Formula; Space group; Method; Result
Nb6NiRh; Pm-3; r2SCAN; "nearest-neighbour spacing d(Nb–Nb) 2.55 Å; minimum niobium–nickel bond distance d_min 2.85 Å; minimum niobium–rhodium bond distance d_min 2.86 Å"
SnAg2BaTe4; I222; r2SCAN+rVV10; "minimum silver–tellurium bond distance d_min 2.72 Å; minimum tin–tellurium bond distance d_min 2.76 Å; minimum barium–tellurium bond distance d_min 3.61 Å"